{"compound": "Al2O3", "space_group": "Pbca", "method": "r2SCAN meta-GGA", "volume of the unit cell [Å³]": 336.4, "number of formula units Z": 8}
{"compound": "MgSrSi", "space_group": "P63/mmc, hexagonal", "method": "r2SCAN meta-GGA", "volume of the unit cell [Å³]": 160.9, "number of formula units Z": 2}
{"compound": "AuCsClF2", "space_group": "C2/m, monoclinic", "method": "r2SCAN+rVV10", "volume of the unit cell [Å³]": 501.4, "number of atoms in the cell": 20, "volume per atom [Å³]": 25.07}
{"compound": "VTa2C3", "space_group": "Immm, orthorhombic", "method": "SevenNet-0 (machine-learned potential)", "volume of the unit cell (Z = 2) [Å³]": 127.1}
{"compound": "GaPdPt2", "space_group": "Fmmm, orthorhombic", "method": "r2SCAN+SOC", "volume of the unit cell (Z = 8) [Å³]": 475.3}
{"compound": "SnAl4C2Se", "space_group": "P-6m2, hexagonal", "method": "r2SCAN meta-GGA", "volume of the unit cell (8 atoms) [Å³]": 112.1}
{"compound": "BiTeS", "space_group": "C2/m, monoclinic", "method": "DFT-LDA", "volume of the unit cell [Å³]": 350.7, "number of atoms in the cell": 12}
{"compound": "AlAu2Pd2", "space_group": "I4/mmm, tetragonal", "method": "GGA-PBEsol", "volume of the unit cell (10 atoms) [Å³]": 152.6}
{"compound": "CaLaO4B", "space_group": "R3, rhombohedral", "method": "r2SCAN meta-GGA", "volume of the unit cell (hexagonal axes) [Å³]": 870.0, "number of formula units Z": 9}
{"compound": "GaPdS3", "space_group": "P2/m, monoclinic", "method": "r2SCAN+rVV10", "volume of the unit cell [Å³]": 1661, "number of atoms in the cell": 80}
{"compound": "ZnLa2O4", "space_group": "Cmce, orthorhombic", "method": "r2SCAN meta-GGA", "volume of the unit cell (28 atoms) [Å³]": 392.8, "volume per atom [Å³]": 14.03}
{"compound": "Rh2Nb2B3", "space_group": "Pca21, orthorhombic", "method": "r2SCAN meta-GGA", "volume of the unit cell (Z = 4) [Å³]": 318.9}
{"compound": "Zn3NiCa4", "space_group": "Pmm2, orthorhombic", "method": "r2SCAN meta-GGA", "volume of the unit cell (8 atoms) [Å³]": 200.0}
{"compound": "HgZnK4Cl8", "space_group": "Pm, monoclinic", "method": "r2SCAN meta-GGA", "volume of the unit cell (14 atoms) [Å³]": 418.0}
{"compound": "xenotime-type GdAsO4", "method": "SOGGA11", "volume of the unit cell (Z = 4) [Å³]": 358.0, "volume per atom [Å³]": 14.92}
{"compound": "ordered Ga0.5Al0.5As", "space_group": "P3m1, trigonal", "method": "GFN1-xTB (tight binding)", "volume of the unit cell [Å³]": 91.24, "number of atoms in the cell": 4, "volume per atom [Å³]": 22.81}